DFT results

According to r2SCAN meta-GGA, Sr5Fe5O14 in Pmmm (remark: the magnetic order is undecided) has a maximum atomic magnetic moment μ$_{max}$ of 3.39 μ_B, a spontaneous magnetization of 0.00 T, an abs(P(E$_{F}$)) of 0.00 % and a ferromagnetic stabilization energy relative to the lowest competing magnetic order of -32 meV per magnetic atom.

At the r2SCAN meta-GGA level, ordered Zr$_{4.5}$Ti$_{0.5}$In in No. 123 shows a B$_{0}$ of 99 GPa.

At the AM05 level, Cu$_{2}$SnP$_{2}$ in No. 164 (remark: doubtful: it includes the strain energy of another functional's geometry) shows a ΔH$_{f}$ of -0.03 eV atom⁻¹.

According to r2SCAN+U, BaV$_{2}$F$_{6}$ in No. 162 has a Bader volume averaged over Ba sites of 26.3 Å^3, a Bader volume averaged over V sites of 10.4 Å^3 and a Bader volume averaged over F sites of 16.1 Å^3.

At the MVS level, chalcopyrite MgSiP2 in I-42d (+1% uniaxial strain along [100]) shows a hole effective mass m$_{h}$* harmonically averaged over directions of 0.390 m₀ and a median of the energy distribution of optical transitions of 5.367 eV.

According to r2SCAN+rVV10 shifted to the HSE06 gap, Rb$_{4}$PaU$_{3}$S$_{12}$ in No. 229 has a static index of refraction (electronic only) of 2.75, a clamped-ion dielectric permittivity ε(∞) of 7.59, an optical constant n at 589 nm of 2.95, a direct absorption onset at α = 1 μm⁻¹ of 1.64 eV, a calculated onset energy in excess of the band gap E$_{g}$ of 0.00 eV and a direct absorption onset at α = 10 μm⁻¹ of 1.74 eV.

According to r2SCAN meta-GGA, Ba$_{5}$Pu$_{2}$O$_{12}$ in No. 2 has a V/N of 19.1 Å³/atom.

According to r2SCAN meta-GGA, ZrNiB$_{4}$ in No. 65 has a worst-axis resistivity scaling figure of merit ρ$_{0}$ × λ of 22.2 ×10⁻¹⁶ Ω m².

At the r2SCAN meta-GGA level, the (010) surface of Ga7AlO12 in P-1 (ending in O over Ga, O, Ga, 2 O, Ga, O, Ga, O, O and Al) shows a γ$_{surf}$ of 1.66 J m-2.

At the r2SCAN+rVV10 level, P-6m2 WN(10-10) on C2/m CuAl(001) shows an ideal work of separation of 2.25 J m-2, a shortest distance across the interface of 1.92 angstrom and a ΔΦ (WN relative to CuAl) of 1.00 eV.

According to r2SCAN with HSE06 band edges, H$_{\mathrm{i}}$ in RhSbAs in No. 14 (at the chemical potential limit most favorable to the defect) has a formation energy in the +1 charge state with the Fermi level at the valence band maximum of 1.16 eV, a formation energy in the 0 charge state with the Fermi level at the valence band maximum of 1.74 eV and a formation energy in the -1 charge state with the Fermi level at the valence band maximum of 3.08 eV.

At the HSEsol level, Zr$_{3}$Ir$_{2}$PdAl$_{3}$ in No. 189 shows a calculated band gap of 0.00 eV.

According to r2SCAN meta-GGA, V$_{2}$RhPt$_{9}$ in No. 123 has a V 3d projected DOS at the Fermi level (states/eV per V atom) of 1.47, a Rh 4d projected DOS at the Fermi level (states/eV per Rh atom) of 1.56 and a Pt 5d projected DOS at the Fermi level (states/eV per Pt atom) of 0.87.

At the r2SCAN meta-GGA level, Pd$_{5}$Pt$_{2}$Cu$_{4}$ in No. 12 shows a real permittivity ε′ at 633 nm of -13 and an imaginary permittivity ε″ at 633 nm of 20.

At the mBJ level, FrK2TaO4 in I-42m shows an electron band mass of 0.55 m₀.

According to r2SCAN meta-GGA, Hf$_{2}$ZrMo in No. 123 has an unscreened plasma frequency of 5.21 eV, an RMS Fermi velocity of 3.77 ×10⁵ m/s, a ρλ of 7.24 ×10⁻¹⁶ Ω m², a lowest free-carrier plasma energy of 3.92 eV, a maximum plasma frequency of 5.75 eV and a ρλ along the most favorable axis of 5.85 ×10⁻¹⁶ Ω m².

At the r2SCAN meta-GGA level, NiAs on AlN(0001) shows an areal energy density of the interface of 1.97 J m-2.

At the RPBE level, YbFe2O4 in R-3m shows a longitudinal velocity of sound of 5.46 km/s, a shear wave velocity of 2.71 km/s and a Debye temperature of 385 K.

According to r2SCAN meta-GGA, MgAuZn in Cmcm has a mean Bader charge on magnesium atoms of 1.60 e, a mean Bader charge on gold atoms of -1.75 e and a mean Bader charge on zinc atoms of 0.15 e.

According to r2SCAN+rVV10, orthorhombic SrNbO$_{3}$(010) with a tetragonal NbPd$_{3}$(001) overlayer has an ideal work of separation of 3.32 J m-2, a shortest distance across the interface of 2.16 angstrom and a ΔΦ (NbPd$_{3}$ relative to SrNbO$_{3}$) of 2.76 eV.

At the r2SCAN meta-GGA level, MnIr$_{2}$Ga$_{4}$ in No. 166 shows a density of states at the Fermi level of 0.25 per eV per atom.

According to r2SCAN meta-GGA, CeNiAl$_{4}$ in No. 63 has a log-log slope of magnetic moment versus volume of 1.79 and a modulus of hydrostatic compression of 87.7 GPa.

According to r2SCAN+rVV10, a self-trapped hole in SrSbS$_{2}$F in No. 2 has an energy gain of the trapped state over the delocalized state of 0.18 eV, a level energy relative to the VBM (E − E$_{VBM}$) of 0.86 eV and an energy cost of the lattice distortion of 0.68 eV.

According to r2SCAN meta-GGA, Y10Ge3Si3 in P-62m has a V$_{zz}$(Ge) of 7.89 ×10²¹ V/m², an asymmetry parameter η of the Ge EFG tensor of 0.09, a modulus of the germanium nuclear quadrupole coupling e²Qq/h of 37.4 MHz, a frequency of the uppermost Ge NQR line of 6.23 MHz, a V$_{zz}$(Si) of 2.95 ×10²¹ V/m² and an asymmetry parameter η of the Si EFG tensor of 0.03.